Calculated properties

We ran r²SCAN on Ag8GaAl4 (Amm2) and found that its V_zz(Ga) is -2.75 ×10²¹ V/m², its quadrupole asymmetry parameter for gallium is 0.78, its absolute value of eQV_zz/h at the gallium nucleus is 11.4 MHz and its position of the highest-frequency peak in the gallium NQR spectrum is 6.23 MHz.
We ran r2SCAN+rVV10 on Sr2Au4GeSb3 (P-4m2) and found that its V_zz(Sr) is 1.22 ×10²¹ V/m², its quadrupole asymmetry parameter for strontium is 0.39, its absolute value of eQV_zz/h at the strontium nucleus is 9.00 MHz, its position of the highest-frequency peak in the strontium NQR spectrum is 1.48 MHz, its V_zz(Ge) is -12.5 ×10²¹ V/m² and its quadrupole asymmetry parameter for germanium is 0.00.